Computed values

When CaGeO3 (I41/a) (at 600 K) is calculated with r2SCAN, the lattice thermal conductivity is 2.8 W/(m K), the isotopically pure lattice thermal conductivity is 2.8 W/(m K), the lattice thermal conductivity in 100 nm grains is 2.4 W/(m K), the lattice thermal diffusivity is 0.89 mm²/s, the isochoric heat capacity is 3.14 MJ/(m³ K) and the heat capacity weighted anharmonic linewidth percent of frequency is 3.3. We ran r2SCAN on the Ce_Hf defect in a-O-Hf-Si (16.7 at.% Hf and 16.7 at.% Si, balance O) (Δμ_Ce = 0 (fcc), Δμ_Hf = 0 (hcp), EF − E_VBM = 0, site average) (remark: the same calculation in HSE06 failed its lab check; a learned potential made the glass) and found that its formation energy (charge +1) is 0.74 eV and its formation energy (charge 0) is 0.75 eV. When Sn2Ge3S2Se3 (R3m) (at 0.5 GPa) is calculated with PET-OMat-S (machine-learned potential), the lowest optical phonon at the zone centre (negative if imaginary) is 35.29 cm⁻¹. When BaPt2P2 (P4/nmm) is calculated with r2SCAN, the mean Bader charge (Ba) is 1.35 e, the mean Bader charge (Pt) is -0.49 e and the mean Bader charge (P) is -0.19 e. We ran r2SCAN on Ti4InGe7 (I-4m2, no. 119) and found that its colour CIELAB (L*) is 80, its colour CIELAB (a*) is -1, its colour CIELAB (b*) is 1 and its colour CIELAB (C*) is 2. We ran PBEsol+D3(BJ) on H4SnNI3 (R3, no. 146) and found that its hole mass (harmonic mean over directions) is 0.153 m_e. When K2PmBiSe4 (P2/m, no. 10) is calculated with r2SCAN+rVV10 shifted to the HSE06 gap, the refractive index at long wavelengths is 2.61, the electronic permittivity is 6.80, the refractive index at 589 nm is 2.89, the birefringence at long wavelengths is 0.236, the birefringence at 589 nm is 0.377 and the onset of direct absorption at 1 per μm is 2.73 eV. When ThCr2Si2-type PrNi2As2 is calculated with r2SCAN, the density is 8.03 g/cm³, the energy above competing phases is 22 meV/atom and the states at Fermi level is 0.39 per eV per atom. We ran r2SCAN+rVV10 shifted to the HSE06 gap on C8H12CuN4O6V2 (P21/c, no. 14) and found that its onset of direct absorption at 1 per μm is 3.97 eV, its theoretical onset above band gap is 0.85 eV, its onset of direct absorption at 10 per μm is 4.49 eV, its direct absorption at 589 nm is 0.00 per μm and its efficiency of an ideal solar cell 0.5 μm thick by direct absorption is 0.8 %. We ran r2SCAN on Ba3YTc2O9 (P63/mmc, no. 194) and found that its formation energy is -2.73 eV/atom. When ZrPdSi (P-62m, no. 189) is calculated with MACE-MPA-0 (machine-learned potential), the lowest optical phonon at the zone centre (negative if imaginary) is 102.3 cm⁻¹. When TiSn7O16 (Immm, no. 71) is calculated with r2SCANh (remark: without LO-TO splitting), the highest zone-center phonon is 789 cm-1. We ran PBEsol+DMFT on LaMnIn5 (P4/mmm, no. 123) (under biaxial strain of +1% in the (100) plane) and found that its largest lasting moment of a d shell in the paramagnet is 2.958 μB and its largest instantaneous moment of a d shell is 3.226 μB. When amorphous Si45C22H22N11 at 2.372 g/cm³ is calculated with r2SCAN+rVV10 (remark: a learned potential made the glass; this method failed its lab check; its conductivities tend to be low), the Allen-Feldman thermal conductivity at 300 K is 0.841 W/(m K) and the thermal diffusivity at 300 K is 0.440 mm²/s. When SnSe2 (Ibam) is calculated with r2SCAN+rVV10, the gap slope with pressure is -255 meV/GPa, the theoretical gap slope with log volume is 2.86 eV, the theoretical least direct gap slope with log volume is 0.37 eV and the hydrostatic bulk modulus is 11.2 GPa. We ran r2SCAN+D4 on rocksalt sodium fluoride (Fm-3m, no. 225) and found that its static dielectric constant is 4.6. Measurements on it find a static permittivity of 5.1 (NaCl structure, single crystal, 298 K).